- PdFe<sub>15</sub> (Pm-3m, #221), neutral v<sub>Fe</sub> defect (site 1 of 4), 32-atom cell, Fe-rich: PBEsol ΔE<sub>f</sub> 1.9 eV
- In<sub>5</sub>TlS<sub>6</sub> (P2<sub>1</sub>/m, #11): HSE06 with spin-orbit coupling where it matters, over all directions electron band mass 0.42 mₑ
- Ni<sub>2</sub>Te<sub>4</sub>Br (Cmcm, #63): r²SCAN+rVV10 interlayer slip barrier per unit area 1.45 meV Å⁻², interlayer sliding barrier (at the harder gap if there are two) 1.45 meV Å⁻²
- BiMg<sub>2</sub>KSe (Cmcm, #63): HSE06 with spin-orbit coupling DOS effective mass of electrons in the n region 0.23 mₑ, computed E<sub>g</sub>^dir − E<sub>g</sub> 0.04 eV
- C<sub>22</sub>H<sub>20</sub>N<sub>6</sub>NiS<sub>4</sub> (P-1, #2): r²SCAN+rVV10 volume 11 Å³/atom
- Ti<sub>7</sub>SiN<sub>8</sub> (Fm-3m, #225): r2SCAN average phonon frequency of the Ti atoms 255 1/cm, average phonon frequency of the Si atoms 337 1/cm, average phonon frequency of the N atoms 533 1/cm
- C<sub>18</sub>H<sub>18</sub>N<sub>4</sub>O<sub>6</sub> (P1, #1): r²SCAN+rVV10 Bader partial charge averaged over C sites 0.32 e, Bader partial charge averaged over H sites 0.15 e, Bader partial charge averaged over O sites -0.98 e, Bader partial charge averaged over N sites -0.65 e
- TaSr<sub>3</sub>NaO<sub>6</sub> (R-3c, #167), hole carriers: r²SCAN+SOC thermoelectric power at 300 K and a carrier density of 1e+18 cm⁻³ 740 μV K⁻¹, thermoelectric power at 300 K and a carrier density of 1e+19 cm⁻³ 542 μV K⁻¹, thermoelectric power at 300 K and a carrier density of 1e+20 cm⁻³ 344 μV K⁻¹, thermoelectric power at 300 K and a carrier density of 1e+21 cm⁻³ 154 μV K⁻¹
- Pd<sub>6</sub>La<sub>2</sub>Si (P-3m1, #164): r2SCAN imaginary part of the dielectric constant due to interband transitions at 3 eV 14, imaginary part of the dielectric constant due to interband transitions at 5 eV 8.3
- Y4SiS3 (I4/mmm): r2SCAN principal EFG component V<sub>zz</sub> at the Si site -0.86 ×10²¹ V/m², EFG asymmetry parameter η at the Si site 0.00
- Sr<sub>8</sub>AsP<sub>3</sub>I<sub>4</sub> (R-3m, #166): r²SCAN+rVV10 nearest-neighbour Sr–P distance 3.02 Å, nearest-neighbour Sr–As distance 3.05 Å, nearest-neighbour Sr–I distance 3.50 Å
- ZrTa2N (P4/nmm): r²SCAN, with independent particles imaginary refractive index k of the film at 365 nm 2.01, film RI at 365 nm 2.28